Calculated properties

With r²SCAN+rVV10, we obtain for C$_{36}$H$_{24}$Cl$_{4}$N$_{2}$O$_{8}$ [P$\bar{1}$] a unit cell volume of 767.4 Å³ and a number of formula units Z of 1. With r²SCAN, we obtain for Rh$_{5}$NbTi$_{6}$ [Immm] a cell volume V of 359.5 Å³, a number of formula units Z of 2 and a volume per atom of 14.98 Å³. Calculations on Al$_{5}$Ga$_{2}$As$_{7}$ [R3m] with PET-OMat-S+D3(BJ) (machine-learned potential) yield a volume of the conventional unit cell (hexagonal axes) of 958.5 Å³ and a number of atoms in the cell of 42. Calculations on 1T-ZrSe$_{2}$ [P$\bar{3}$m1] with r²SCAN+D3(BJ) yield a unit-cell volume of 76.55 Å³ and a number of atoms in the cell of 3. Calculations on Sn$_{2}$Cu$_{3}$Rh$_{3}$ [R$\bar{3}$m] with SevenNet-l3i5 (machine-learned potential) yield a unit-cell volume (hexagonal axes, Z = 3) of 366.0 Å³. Calculations on RhY$_{2}$P [Amm2] with r²SCAN yield a conventional cell volume of 167.9 Å³ and a number of formula units Z of 2. With r²SCAN, we obtain for Sr$_{3}$O$_{2}$CN$_{2}$ [P$\bar{3}$m1] a unit cell volume (8 atoms) of 135.0 Å³. Calculations on C$_{10}$H$_{12}$Nd$_{2}$O$_{14}$ [P$\bar{1}$] with r²SCAN+rVV10 yield a volume of the unit cell (38 atoms) of 369.0 Å³. Calculations on pyrite-type SnN$_{2}$ with r²SCAN yield a unit-cell volume (12 atoms) of 131.6 Å³. Calculations on MoCs$_{3}$O$_{4}$ [Pnma] with r²SCAN+U yield a conventional cell volume (32 atoms) of 771.5 Å³. Calculations on MoWS$_{4}$ [Pc] with rev-vdW-DF2 yield a conventional cell volume of 214.5 Å³, a number of atoms in the cell of 12 and a volume per atom of 17.87 Å³. Calculations on Cu3VSSe3 [R3m] with SCAN yield a cell volume (hexagonal axes, 24 atoms) of 502.1 Å³ and a volume per atom of 20.92 Å³.